1. monoclinic hafnium oxide in P2_1/c, no. 14, barium–lutetium defect pair (Ba_Hf–Lu_Hf): PBE0 (remark: the host may rearrange around Ba_Hf–Lu_Hf(-1)) metastable trap level Et − Ev (-/2-) 2.27 eV